Computed values

CuAu-type BiNa | r²SCAN | B0: 33 GPa
Fe2Mn4Cs3Sb6 in C2/m | r²SCAN | maximum on-site magnetic moment: 4.12 μ_B | volume magnetization μ0M: 0.00 T | magnitude of the spin polarization at the Fermi level: 0.0 % | energy of the lowest non-ferromagnetic order relative to the ferromagnetic state: -203 meV per magnetic atom